Calculations on LaBiMn2O6 [C2] with r2SCAN meta-GGA yield a mass density of 7.59 g/cc, a formation energy with respect to competing phases of 24 meV/atom, a cohesive energy of the solid of 5.31 eV atom⁻¹ and a DOS at the Fermi level of 0.06 per eV per atom. Calculations on GaGe2ScY4 [Cmcm] with r2SCAN meta-GGA yield a Fermi speed of 1.40 10⁵ m/s. Calculations on NbO8TiW2 [Cm] with DFT (PBEsol) yield an E_form of -2.42 eV atom⁻¹. Calculations on LaNi2Si2 [I4/mmm] with r²SCAN+rVV10 yield a mass density of 6.46 g/cc, a cohesive energy of the solid of 5.42 eV atom⁻¹ and a DOS at the Fermi level of 0.475 per eV per atom. With DFT (PBEsol), we obtain for an atomically thin sheet of SnS2 (tin disulfide) (biaxial strain ε∥ = +4.5%) an ionization energy of 6.98 eV. With derived from harmonic phonons (r²SCAN+U, with PBEsol+U's Born charges), we obtain for CoF4Li [P2_1/c] a r2SCAN+U lattice heat capacity per unit volume at 298 K in the harmonic approximation of 3.20 MJ/(m³·K). Calculations on SrO (strontium oxide) [P6_3/mmc] with HSE06 hybrid DFT yield a computed lowest direct bandgap of 5.09 eV. Experiment gives SrO (NaCl type, Fm-3m) a smallest direct gap of 5.79 eV (single crystal, 2 K, direct gap at X point). Calculations on SrCu3O4 [P4/mmm] with HSE06 hybrid DFT yield a computed lowest direct bandgap of 3.05 eV. Calculations on Ca2O6SrW [R3] (compare: mixture) with LDA against the same mixture yield a formation energy with respect to competing phases (LDA) of 33 meV/atom. Calculations on HfSnTe4 [Cmc2_1] with HSE06+D3 yield a computed lowest direct bandgap of 0.45 eV, a mass density of 7.71 g/cc and a formation energy with respect to competing phases of 26 meV/atom. Calculations on w-boron nitride [P6_3mc] (sheared by +2.25% between the [11-20] and [0001] axes) with revPBE yield an electron band mass of 0.43 m₀. With HSEsol, we obtain for WI2Cl4 [P-1] an E_form of -0.60 eV atom⁻¹. Calculations on ordered AlSb0.75As0.25 [R3m] with DFT (PBE) yield an E_form of -0.24 eV atom⁻¹. With HSE06 hybrid DFT, we obtain for PbTi2SnO6 [P4mm] a computed energy band gap of 1.91 eV. Calculations on BrScSe [Pmmn] with HSEsol yield a computed lowest direct bandgap of 2.37 eV, a mass density of 4.07 g/cc and a formation energy with respect to competing phases of 1 meV/atom. With PBE+rVV10L, we obtain for zinc-blende GaP [F-43m] (+0.75% biaxial strain in the (001) plane) (remark: doubtful: the k-points may have missed a band edge, or a crossing of bands) an electron band mass of 0.34 m₀. In experiments on GaP (F-43m), the electron mass is 0.25 m_e (n-type, cyclotron mass, B along [100], pulsed-field cyclotron resonance).